## orthorhombic V₄CoNi₃Si₄ (vanadium cobalt nickel silicide) (space group Pmm2, No. 25), at 6 gigapascals
HISS results
density of states N(E) averaged over approximately E_F ± 0.4 eV: 0.260 states/eV per atom

## BaCaSiS4 (space group P21/m)
r2SCAN+rVV10 results
remark: elastically unstable
elastic stiffness C11: 75.5 GPa
elastic stiffness C12: 19.3 GPa
elastic stiffness C13: 30.0 GPa
elastic stiffness C22: 75.4 GPa
elastic stiffness C23: 18.3 GPa
elastic stiffness C33: 94.2 GPa

## orthorhombic rubidium triiodide (space group Pnma, No. 62)
r2SCAN+rVV10 results
F_vib including zero-point energy at 50 K: 9 meV atom⁻¹
F_vib including zero-point energy at 100 K: -3 meV atom⁻¹
F_vib including zero-point energy at 200 K: -44 meV atom⁻¹
F_vib including zero-point energy at 298 K: -96 meV atom⁻¹
F_vib including zero-point energy at 600 K: -303 meV atom⁻¹
F_vib including zero-point energy at 1000 K: -638 meV atom⁻¹

## Ga2GeO4 (space group Ama2)
r2SCAN results
position of the strongest infrared absorption band: 490 cm⁻¹
intensity of the strongest IR band: 1083 km/mol
total IR intensity: 4481 km/mol
ω_LO,max: 916 cm⁻¹

## Y5Ga2Sb2 (space group Cmce)
r2SCAN+rVV10 results
magnetic moment per atom: 0.11 μB/atom

## tetragonal Hf₂GeSiO₈ (space group P4̄m2, No. 115), (001) plane strained biaxially by +1%
GW (G0W0 from PBEsol) results
calculated direct band gap: 5.346 eV

## trigonal LaCrWO₆ (lanthanum chromium tungsten oxide) (space group P3̄1c, No. 163)
r2SCAN+U results
electric field gradient V_zz at La: -6.93 ×10²¹ V/m²
(V_xx − V_yy)/V_zz at the La site: 0.00
absolute value of eQV_zz/h at the lanthanum nucleus: 34.5 MHz
highest zero-field quadrupole resonance frequency of the La nuclei: 7.40 MHz
electric field gradient V_zz at Cr: 0.019 ×10²¹ V/m²
(V_xx − V_yy)/V_zz at the Cr site: 0.00

## Pnma SrGd2O4(001) on Fd-3m ZnAl2S4(110)
r2SCAN+rVV10 with HSE06 band edges results
remark: 4f levels left out
valence-band edge of SrGd₂O₄ above that of ZnAl₂S₄: -0.58 eV
conduction-band edge of SrGd₂O₄ above that of ZnAl₂S₄: 1.09 eV

## monoclinic Mg-Ag-Ga compound Mg₄AgGa (space group C2/m, No. 12)
r2SCAN results
electric field gradient V_zz at Ag: -2.76 ×10²¹ V/m²
(V_xx − V_yy)/V_zz at the Ag site: 0.51
electric field gradient V_zz at Ga: 0.88 ×10²¹ V/m²
(V_xx − V_yy)/V_zz at the Ga site: 0.50
absolute value of eQV_zz/h at the gallium nucleus: 3.63 MHz
highest zero-field quadrupole resonance frequency of the Ga nuclei: 1.89 MHz

## Ca2GaBr (space group P21/m)
r2SCAN+rVV10 results
4s-projected electron count per Ga site in the occupied bands: 1.4
occupied Ga 4s band centre relative to E_F: -6.14 eV
4p-projected electron count per Ga site in the occupied bands: 3.3
occupied Ga 4p band centre relative to E_F: -1.65 eV
4p-projected electron count per Br site in the occupied bands: 5.7
occupied Br 4p band centre relative to E_F: -6.33 eV

## rhombohedral LuBiO₃ (lutetium bismuth oxide) (space group R3c, No. 161)
a thermal average over PBEsol's bands (fitted to HSE06's, with spin-orbit coupling) results
conduction-band conductivity mass m*_σ based on HSE06 band energies: 0.980 m0

## monoclinic Zr₆P₅ (zirconium phosphide) (space group C2/m, No. 12)
r2SCAN results
imaginary dielectric function ε_2 (interband only) at 0.5 eV: 50
imaginary dielectric function ε_2 (interband only) at 0.75 eV: 43
imaginary dielectric function ε_2 (interband only) at 1 eV: 40
imaginary dielectric function ε_2 (interband only) at 1.25 eV: 38
imaginary dielectric function ε_2 (interband only) at 1.5 eV: 32
imaginary dielectric function ε_2 (interband only) at 2 eV: 18

## tetragonal MnGaN₂ (manganese gallium nitride) (space group P4̄m2, No. 115)
HSE06 results
calculated energy gap: 0.00 eV

## monoclinic Mg-Pt-Sn compound Mg₈Pt₂Sn (space group C2/m, No. 12)
r2SCAN results
ρ_calc: 5.30 g/cm^3
E_hull (compound itself excluded from the hull): 40 meV atom⁻¹
atomization energy per atom: 3.05 eV per atom
D(E_F): 0.32 per eV per atom

## triclinic Nb₁₂MoO₃₃ (niobium molybdenum oxide) (space group P1, No. 1)
r2SCAN results
ferroelectric switching barrier (upper bound): 80.5 meV atom⁻¹
polar double-well depth (upper bound): 80.5 meV atom⁻¹
upper bound on the ideal switching field: 155 MV/cm
nonpolar reference energy per atom above the polar state: 80.5 meV atom⁻¹

## monoclinic Rb₃BP₂ (space group C2/c, No. 15)
r2SCAN+rVV10 shifted to the HSE06 gap results
refractive index at 51° from [001] at a wavelength of 589 nm: 2.02
refractive index for 589 nm light polarised parallel to the b-axis: 2.02
index of refraction at 589 nm along a principal axis tilted 30° from a: 2.91